DFT-PBEsol run on ScN (Fm-3m) finished: cell volume = 89.44 Å³, number of atoms in the cell = 8
PBEsol+D3 run on lithium telluride (P4/nmm, no. 129) finished: cell volume (6 atoms) = 120.4 Å³
PBE+U run on MgNi2O3 (Immm) finished: cell volume (12 atoms) = 112.7 Å³
DFT-PBEsol run on thallium gallium telluride (I4/mcm, no. 140) finished: cell volume = 471.9 Å³, number of atoms in the cell = 16
SCAN run on HfAuAgZn (F-43m, no. 216) finished: cell volume = 268.8 Å³, number of atoms in the cell = 16, volume per atom = 16.80 Å³
DFT-PBEsol run on Mg2Zn3CdO6 (Cm, no. 8) finished: cell volume (24 atoms) = 299.2 Å³
PET-OMat-S (machine-learned potential) run on Cs4RhCuC4 (P-3m1, no. 164) finished: cell volume (10 atoms) = 292.9 Å³
PET-OMat-S (machine-learned potential) run on Ga2AlAs3 (P3m1, no. 156) finished: cell volume (Z = 1) = 142.3 Å³